Calculated properties

r2SCAN gives AuIr$_{2}$Ba$_{6}$ in P$\bar{3}$1m, #162 a resistivity times mean free path along worst axis of 60.1 ×10⁻¹⁶ Ω m².